Simulation summary

Calculations on PbS (Pnma) with r2SCAN+rVV10 and r2SCAN yield a hole–LO-phonon Fröhlich coupling α_h of 0.875, a binding energy of the hole polaron of 25 meV, a polaron-renormalised hole mass of 0.42 m_0 and an average LO phonon energy of 29 meV.
Calculations on electron carriers in Sr8P5F (#82) with r2SCAN with spin–orbit coupling yield a maximum S²σ/τ at room temperature of 2.8 ×10¹⁰ W/(m K² s), a maximum S²σ/τ at 600 K of 7.9 ×10¹⁰ W/(m K² s) and a maximum S²σ/τ at 900 K of 13 ×10¹⁰ W/(m K² s).
Calculations on the calcium cadmium titanium fluoride Ca3CdTi8F40 (#8) with PBE0 yield a computed band-gap energy of 7.30 eV.
Calculations on the lithium cerium bromide Li3CeBr6 (#5) with r2SCAN+U yield a magnetic moment on the cerium atom of 1.01 μB.
Calculations on electron carriers in ordered Hg0.2Cd0.8Se (#160) with HSE06 with spin–orbit coupling yield a maximum S²σ/τ at room temperature of 1.1 ×10¹⁰ W/(m K² s), a maximum S²σ/τ at 600 K of 3.1 ×10¹⁰ W/(m K² s) and a maximum S²σ/τ at 900 K of 5.5 ×10¹⁰ W/(m K² s).
With LDA, we obtain for the calcium rhodium silver nitride Ca2RhAgN (#123) an average volume per atom of 18.0 A^3/atom.
With r²SCAN, we obtain for a (115)-oriented surface of Ta-Re-Os-Al compound Ta5Re2Os8Al5 (#123) a specific surface energy of 2.98 J/m².
Calculations on the cesium yttrium zirconium selenide Cs2Y2ZrSe6 (#12) with r2SCAN+rVV10 yield a C46 of 6.5 GPa.
With r²SCAN, we obtain for the Ni-Pt-Cu compound Ni3PtCu3 (#176) a net spin moment of 0.30 μ_B/atom.
With r2SCAN+U, we obtain for the chromium tungsten fluoride CrWF6 (#148) (T = 300 K) a frequency below which phonons contribute 50% of κ_L in 100 nm grains of 64 cm^-1 and a frequency below which phonons contribute 90% of κ_L in 100 nm grains of 162 cm^-1.
With r2SCAN+rVV10, we obtain for the nickel cobalt telluride Ni2CoTe3 (#11) a Ni–Te nearest-neighbor distance of 2.43 angstrom and a Co–Te nearest-neighbor distance of 2.56 angstrom.
With PBEsol, we obtain for the silver indium gallium telluride Ag2InGaTe4 (#121) a C44 of 21.52 GPa, a ν_H of 0.353, an aggregate compressional wave velocity V_P of 3.344 km/s, a v_t (polycrystal) of 1.594 km/s and an elastic-constant Debye temperature T_D of 169.2 K.
With r2SCAN+rVV10, we obtain for Sr2Hf3S8 (C2/m) a mean vibrational wavenumber of the Sr sublattice of 117 cm^-1, a mean vibrational wavenumber of the Hf sublattice of 111 cm^-1 and a mean vibrational wavenumber of the S sublattice of 243 cm^-1.
Calculations on the strontium palladium silicide SrPdSi3 (#107) with PET-OMAD-S (machine-learned potential) yield an average volume per atom of 18.2 A^3/atom.
With r2SCAN shifted to the HSE06 gap, we obtain for SnSi2S6 (#15) a n_∞ of 2.33, an electronic contribution to the dielectric constant of 5.41, a refractive index at 589 nm of 2.46, an optical birefringence (λ → ∞) of 0.116, a Δn at 589 nm of 0.149 and an Abbe no. of 12.
Calculations on 1L GaTe on a Cd(0001) electrode with r2SCAN+rVV10 yield an unrelaxed interfacial cleavage energy of 0.349 J/m², an interlayer spacing at the contact of 3.47 angstrom, a contact work function of 3.93 eV and a sheet-induced vacuum level shift of -0.0919 eV.
Calculations on SnTiSiGeO7 (#1) with TASK yield a computed min. direct gap of 2.250 eV.
Calculations on YNb3C3 (Pm-3m) with r²SCAN (remark: the magnetic order is undecided) yield a net spin moment of 0.14 μ_B/atom.
With r²SCAN, we obtain for the Ho-In compound HoIn2 (#65) a bulk elastic modulus of 63 GPa.
Calculations on p-type carriers in dysprosium nickel arsenide Dy2NiAs2 (#194) with r2SCAN with spin–orbit coupling (remark: The undoped crystal's own electrons and holes change the coefficient by 10 μV/K or more up to 10²¹ per cm³ at 300 K, up to 10²¹ at 600 K and up to 10²¹ at 900 K, and the second set's often at heavier doping and lower temperature too. Those values, of which some even have their sign reversed, hang on the overlap, and on giving electrons and holes the same relaxation time. r2SCAN can close a real gap. In the DFT code and without spin-orbit coupling, HSE06 gives these bands no gap) yield a thermopower S with 1e+18 carriers/cm³ at 600 K of -17 μV/K, a thermopower S with 1e+19 carriers/cm³ at 600 K of -17 μV/K, a thermopower S with 1e+20 carriers/cm³ at 600 K of -16 μV/K and a thermopower S with 1e+21 carriers/cm³ at 600 K of -3 μV/K.
With r2SCAN+rVV10, we obtain for ordered SnSe0.75S0.25 (#6) a ρ of 5.79 g cm⁻³, an energy above the lowest-energy combination of other phases of 3 meV per atom and an E_coh per atom of 3.59 eV atom⁻¹.
Calculations on Tl2BeSiS4 (C2) with r²SCAN yield a computed band-gap energy of 2.63 eV.
Calculations on Fe3Rh (Immm) with r²SCAN yield a free-carrier plasma frequency of 5.76 eV, an rms Fermi velocity ⟨v_F²⟩^(1/2) of 6.53 ×10⁵ m/s, a λ × ρ_0 of 11.7 ×10⁻¹⁶ Ω m², a minimum plasma frequency of 5.50 eV, an ω_p,max of 5.90 eV and a product of bulk resistivity and mean free path (ρ_0λ) along the optimal axis of 11.1 ×10⁻¹⁶ Ω m².
With r2SCAN shifted to the HSE06 gap with spin–orbit coupling, we obtain for the rubidium sodium platinum fluoride RbNaPtF6 (#149) a n_o(589 nm) of 1.48 and a refractive index n_c at 589 nm of 1.47.